DFT results

We ran DFT-r2SCAN on Mg2Si5N8 (Cc) and found that its percent change in lattice parameter a per 1% change in volume is 0.31, its percent change in lattice parameter b per 1% change in volume is 0.34 and its percentage lattice strain Δc/c at 1% volume dilatation is 0.33.
We ran DFT-r2SCAN on Pt2Fe (I4/mmm) and found that its percent change in lattice parameter a per 1% change in volume is 0.32 and its percentage lattice strain Δc/c at 1% volume dilatation is 0.35.
We ran DFT-r2SCAN on InCo2Zr2 (P4/mbm) and found that its percent change in lattice parameter a per 1% change in volume is 0.30 and its percentage lattice strain Δc/c at 1% volume dilatation is 0.41.
When BaCo2P2O8 (R-3) is calculated with r2SCAN+U, the percent change in lattice parameter a per 1% change in volume is 0.13 and the percentage lattice strain Δc/c at 1% volume dilatation is 0.75.
When ThRhGa (P-62m) is calculated with DFT-r2SCAN, the percent change in lattice parameter a per 1% change in volume is 0.44 and the percentage lattice strain Δc/c at 1% volume dilatation is 0.12.
We ran r2SCAN+rVV10 on InZn2AgTe4 (I-42m) and found that its percent change in lattice parameter a per 1% change in volume is 0.35 and its percentage lattice strain Δc/c at 1% volume dilatation is 0.31.
We ran DFT-r2SCAN on CsSb2F7 (C2/c) and found that its percent change in lattice parameter a per 1% change in volume is 0.04, its percent change in lattice parameter b per 1% change in volume is 0.95 and its percentage lattice strain Δc/c at 1% volume dilatation is 0.02.
We ran DFT-r2SCAN on LaMg2Ni9 (R-3m) and found that its percent change in lattice parameter a per 1% change in volume is 0.35 and its percentage lattice strain Δc/c at 1% volume dilatation is 0.30.
When V3CAs (Cmcm) is calculated with DFT-r2SCAN, the percent change in lattice parameter a per 1% change in volume is 0.28, the percent change in lattice parameter b per 1% change in volume is 0.58 and the percentage lattice strain Δc/c at 1% volume dilatation is 0.14.
We ran DFT-r2SCAN on MoN (Pnma) and found that its percent change in lattice parameter a per 1% change in volume is 0.20, its percent change in lattice parameter b per 1% change in volume is 0.36 and its percentage lattice strain Δc/c at 1% volume dilatation is 0.43.
We ran r2SCAN+rVV10 on InGaAlSb3 (Imm2) and found that its percent change in lattice parameter a per 1% change in volume is 0.34, its percent change in lattice parameter b per 1% change in volume is 0.34 and its percentage lattice strain Δc/c at 1% volume dilatation is 0.32.
When CrCuSe2 (R3m) is calculated with DFT-r2SCAN, the percent change in lattice parameter a per 1% change in volume is 0.40 and the percentage lattice strain Δc/c at 1% volume dilatation is 0.21.
When CoMo2B2 (Immm) is calculated with DFT-r2SCAN, the percent change in lattice parameter a per 1% change in volume is 0.31, the percent change in lattice parameter b per 1% change in volume is 0.34 and the percentage lattice strain Δc/c at 1% volume dilatation is 0.35.
When beta-FeBiO3 (Pnma) is calculated with r2SCAN+U, the percent change in lattice parameter a per 1% change in volume is 0.35, the percent change in lattice parameter b per 1% change in volume is 0.34 and the percentage lattice strain Δc/c at 1% volume dilatation is 0.31.
We ran DFT-r2SCAN on Ba3V2O8 (R-3m) and found that its percent change in lattice parameter a per 1% change in volume is 0.40 and its percentage lattice strain Δc/c at 1% volume dilatation is 0.20.
When Au2SrSi2 (I4/mmm) is calculated with DFT-r2SCAN, the percent change in lattice parameter a per 1% change in volume is 0.39 and the percentage lattice strain Δc/c at 1% volume dilatation is 0.21.
We ran r2SCAN+rVV10 on ordered Mg0.5Zn0.5Te (I-42d) and found that its percent change in lattice parameter a per 1% change in volume is 0.32 and its percentage lattice strain Δc/c at 1% volume dilatation is 0.35.
When ThCr2Si2-type Co2ScSi2 is calculated with DFT-r2SCAN, the percent change in lattice parameter a per 1% change in volume is 0.33 and the percentage lattice strain Δc/c at 1% volume dilatation is 0.34.
We ran DFT-r2SCAN on GaCuSeS (I212121) and found that its percent change in lattice parameter a per 1% change in volume is 0.35, its percent change in lattice parameter b per 1% change in volume is 0.33 and its percentage lattice strain Δc/c at 1% volume dilatation is 0.32.
When Ba4HfO6 (R-3c) is calculated with DFT-r2SCAN, the percent change in lattice parameter a per 1% change in volume is 0.38 and the percentage lattice strain Δc/c at 1% volume dilatation is 0.25.
We ran DFT-r2SCAN on PdNa2Cl4 (P4/ncc) and found that its percent change in lattice parameter a per 1% change in volume is 0.32 and its percentage lattice strain Δc/c at 1% volume dilatation is 0.37.
When Hf3GaC (Cmcm) is calculated with DFT-r2SCAN, the percent change in lattice parameter a per 1% change in volume is 0.29, the percent change in lattice parameter b per 1% change in volume is 0.43 and the percentage lattice strain Δc/c at 1% volume dilatation is 0.29.
We ran DFT-r2SCAN on matsubaraite (Ti5Sr4Si4O22) (C2/m) and found that its percent change in lattice parameter a per 1% change in volume is 0.50, its percent change in lattice parameter b per 1% change in volume is 0.25 and its percentage lattice strain Δc/c at 1% volume dilatation is 0.27.
When BiHSe2O6 (Cc) is calculated with r2SCAN+rVV10, the percent change in lattice parameter a per 1% change in volume is 0.14, the percent change in lattice parameter b per 1% change in volume is 0.47 and the percentage lattice strain Δc/c at 1% volume dilatation is 0.39.
When CaScO(BO3) (Pnma) is calculated with DFT-r2SCAN, the percent change in lattice parameter a per 1% change in volume is 0.20, the percent change in lattice parameter b per 1% change in volume is 0.39 and the percentage lattice strain Δc/c at 1% volume dilatation is 0.41.
We ran DFT-r2SCAN on ZnTi2C MAX phase and found that its percent change in lattice parameter a per 1% change in volume is 0.29 and its percentage lattice strain Δc/c at 1% volume dilatation is 0.42.
When Ru2YSi2 (I4/mmm) is calculated with DFT-r2SCAN, the percent change in lattice parameter a per 1% change in volume is 0.28 and the percentage lattice strain Δc/c at 1% volume dilatation is 0.45.
When AlNb4C3 MAX phase is calculated with DFT-r2SCAN, the percent change in lattice parameter a per 1% change in volume is 0.30 and the percentage lattice strain Δc/c at 1% volume dilatation is 0.40.
We ran DFT-r2SCAN on RuLaSi2 (P21/m) and found that its percent change in lattice parameter a per 1% change in volume is 0.23, its percent change in lattice parameter b per 1% change in volume is 0.45 and its percentage lattice strain Δc/c at 1% volume dilatation is 0.32.
We ran r2SCAN+U on CeB4O8H2Cl (Cc) and found that its percent change in lattice parameter a per 1% change in volume is 0.25, its percent change in lattice parameter b per 1% change in volume is 0.23 and its percentage lattice strain Δc/c at 1% volume dilatation is 0.50.